DFT results

hybrid DFT (HSE06) run on Na₂NiC₆ (space group P4/mmm) finished: unit cell volume = 128.9 Å³, number of formula units Z = 1
DFT (r2SCAN) run on GaBP₂ (space group P4̄m2) finished: unit cell volume (Z = 1) = 62.64 Å³